Simulation summary

With DFT-r2SCAN, we obtain for tetragonal Ni2UP2 (space group I4/mmm, no. 139) (remark: other calculations of this phase find no net moment) a magnetic moment per formula unit of 2.36 μB.

With DFT-PBE, we obtain for hexagonal Ni3Mn3GeP2 (space group P-6, no. 174) (remark: another spin order may be lower) a magnetic moment per formula unit of 7.78 μB.